Computed values

With r2SCAN meta-GGA, we obtain for orthorhombic RbVO$_2$(SO$_4$) in P2$_1$2$_1$2$_1$ a 11 component of the elastic stiffness tensor in Voigt notation of 55.6 GPa, a 12 component of the elastic stiffness tensor in Voigt notation of 19.4 GPa, a 13 component of the elastic stiffness tensor in Voigt notation of 23.4 GPa, a 22 component of the elastic stiffness tensor in Voigt notation of 29.7 GPa, a 23 component of the elastic stiffness tensor in Voigt notation of 24.3 GPa and a 33 component of the elastic stiffness tensor in Voigt notation of 32.6 GPa.

With r²SCAN+rVV10, we obtain for C8H6ClNO in P21/c an O-site V$_{zz}$ of -13.5 ×10²¹ V/m², an asymmetry parameter of the electric field gradient at O of 0.41, an abs(C$_Q$) for O of 8.36 MHz, a highest O NQR frequency of 2.43 MHz, a N-site V$_{zz}$ of -6.02 ×10²¹ V/m² and an asymmetry parameter of the electric field gradient at N of 0.38.

With HSE06 hybrid DFT, we obtain for cubic Mn$_4$P$_6$ON$_{12}$ in I-43m an electronic part of the relative permittivity (ε$_{el}$) of 4.02, a refractive index of 2.00, an optical birefringence of 0.000, a sub-gap reflectivity R of 0.112 and an electronic polarizability α$_e$ of 32.3 Å³ per formula unit.

In experiments on Al on Al2O3, the Schottky barrier for electrons is 1.49 eV (film, interface of oxide with parent Al electrode, internal photoemission). With r²SCAN+rVV10 with HSE06 band edges, we obtain for an Al(111)/corundum-structured Al$_2$O$_3$(0001) stack a φ$_{Bn}$ of 4.41 eV.

Calculations on CaNiPdAl5 in Imm2 with r2SCAN meta-GGA yield a nearest-neighbour bond length d(Ni–Al) of 2.27 angstrom, a nearest-neighbour bond length d(Pd–Al) of 2.40 angstrom and a nearest-neighbour bond length d(Ca–Ni) of 3.17 angstrom.

Calculations on monoclinic Li$_2$CeYTe$_4$ in P2/m with r²SCAN+rVV10 yield a magnetic moment per atom of 0.00 Bohr magnetons per atom.

Calculations on orthorhombic Pd$_6$Au$_5$In in Immm with r2SCAN meta-GGA yield a real part of the dielectric constant at a wavelength of 633 nm of -8.5 and an imaginary part of the dielectric constant at a wavelength of 633 nm of 18.

With r2SCAN meta-GGA, we obtain for Cm2PoO2 in I4/mmm an average volume per atom of 21.2 Å^3/atom.

With HSE06 hybrid DFT, we obtain for orthorhombic LaAl$_2$AmO$_6$ in Imm2 a computed energy gap of 2.65 eV.

With r²SCAN+rVV10, we obtain for monoclinic Tc$_2$O$_3$Cl$_4$ in C2/m a volumetric mass density of 3.52 g cm⁻³.

With HSE06 hybrid DFT, we obtain for interstitial Al in InAlSb2 in P-4m2 (remark: further charges may be stable) a donor level (+/0) above E$_v$ of 1.26 eV and a donor level (+/0) below E$_c$ of 0.00 eV.

With HSE06 with spin–orbit coupling, we obtain for electrons in RbAu3Se2 in P-3m1 a maximum power factor per unit relaxation time (PF/τ) for Seebeck magnitudes ≥ 100 μV/K at 300 K of 4.1 ×10¹⁰ W/(m K² s) and a maximum power factor per unit relaxation time (PF/τ) for Seebeck magnitudes ≥ 100 μV/K at 600 K of 20 ×10¹⁰ W/(m K² s).

Calculations on Cu3Ag in P-1 with r2SCAN meta-GGA yield a resistivity–mean free path product along the worst axis of 8.64 ×10⁻¹⁶ Ω m².

With HSE06 hybrid DFT, we obtain for orthorhombic VPN$_3$ in Amm2 a computed energy gap of 0.76 eV.

Calculations on LaZn$_5$(10-10) grown on Ga$_2$AsP(001) [zincblende (100)] with r²SCAN+rVV10 yield a minimum atom–atom distance between film and substrate of 2.32 angstrom and an interfacial dipole shift of -1.35 eV.

Calculations on ZnHg4SSeTe3 in Cm with MACE-MPA-0 (machine-learned potential) yield a frequency of the lowest Γ-point optical mode (negative values denote imaginary frequencies) of 21.77 cm⁻¹.